First-principles data

CaVF4 in C2/c, monoclinic by r2SCAN+U -> valence-band effective DOS at 300 K 1.8e+21 cm⁻³, splitting between the top valence band and the next same-spin band 0.00 eV